Calculations on Y2Ir2Al (C2/c, #15) with r2SCAN yield a unscreened plasma energy of free electrons of 2.39 eV, a least unscreened plasma energy over polarisations of 1.70 eV, a lowest plasmon of 14.23 eV, a plasmonic quality −ε1/ε2 at 633 nm of 0.03, a sunlight absorbed by an opaque piece of 46 % and a daylight through a 10 nm film of 31 %.